At the LDA level, CoNi2Si6 (No. 71) shows a formation energy of -0.55 eV per atom. At the r2SCAN+rVV10 level, TaTe2 (No. 166) shows a formation energy of -0.40 eV per atom. According to PBE, HBSO5 (I212121) has a formation energy of -1.45 eV per atom. At the r2SCAN+rVV10 level, CsSbCl6 (No. 148) shows a formation energy of -1.38 eV per atom. At the r2SCAN+rVV10 level, KAu (No. 225) shows a formation energy of -0.14 eV per atom. At the r²SCAN level, double perovskite Cs2AgInF6 shows a formation energy of -2.64 eV per atom. According to r²SCAN, LiMn3Pt2Sn3 (No. 44) has a formation energy of -0.34 eV per atom. According to PBEsol, YAlNAs (No. 156) has a formation energy of -1.13 eV per atom. At the r2SCAN+rVV10 level, Li2PbO3 (C2/m) shows a formation energy of -1.62 eV per atom. At the r2SCAN+rVV10 level, KB3O5 (No. 8) shows a formation energy of -2.58 eV per atom. In the lab, K2B6O10 (phase not stated) shows a formation enthalpy of -1107.4 kcal/mol (polycrystal, 298 K, solution calorimetry). According to PBE, Ca2Be2TiN4 (P21/m) has a formation energy of -1.14 eV per atom. According to r²SCAN, VFe (No. 99) has a formation energy of -0.09 eV per atom.